When CsLaPbF6 (cesium lanthanum lead fluoride) [P321] (ordered P3 structure with 40% unlike-atom pairs) is calculated with TASK (remark: doubtful), the hole mass (harmonic mean over directions) is 4.103 m_e.

We ran r2SCAN+D3(BJ)-ATM on Ba2SrSO6 [Fm-3m] (remark: doubtful) and found that its hole mass (harmonic mean over directions) is 2.180 m_e.

When 2H-MoTe2 (under biaxial strain of +1.5% in the (11-20) plane) is calculated with SCAN (remark: doubtful), the hole mass (harmonic mean over directions) is 0.725 m_e.

When HgAg2SiS4 [I-42m] is calculated with mTASK, the hole mass (harmonic mean over directions) is 0.981 m_e.

We ran r2SCAN+D3(BJ) on CdI2-type YbI2 (remark: doubtful: two programs disagree under rVV10) and found that its hole mass (harmonic mean over directions) is 6.456 m_e.

We ran r2SCAN+D3(BJ) on Al2Se2S [Cm] (remark: doubtful) and found that its hole mass (harmonic mean over directions) is 1.178 m_e.

When Zn2HgBiI3 (zinc mercury bismuth iodide) [Pm] is calculated with r2SCAN meta-GGA, the hole mass (harmonic mean over directions) is 0.165 m_e.

When GeSi4C5 [P3m1] is calculated with HLE17, the hole mass (harmonic mean over directions) is 0.564 m_e.

We ran HSE06 hybrid DFT on Ca2Ga2Al2Se3S5 [P1] and found that its hole mass (harmonic mean over directions) is 1.215 m_e and its energy of mixing from CaGaAlS4 and CaGaAlSe4 in the Cmcm structure is 0.268 meV/atom.

We ran DFT (PBEsol) on RbCdCl2Br [P4/mmm] (+2% uniaxial strain along [001], other dimensions held) (remark: doubtful) and found that its hole mass (harmonic mean over directions) is 0.535 m_e.

When LaYIn2S6 [Pmn21] is calculated with DFT (PBEsol), the hole mass (harmonic mean over directions) is 0.544 m_e and the highest zone-centre vibration of the computed cell is 319.5 cm⁻¹.

When LiIBr2 [P63/mmc] is calculated with DFT (PBEsol), the hole mass (harmonic mean over directions) is 1.087 m_e, the elastic constant C11 is 21.74 GPa, the elastic constant C12 is 8.53 GPa, the elastic constant C13 is 12.40 GPa and the elastic constant C33 is 95.07 GPa.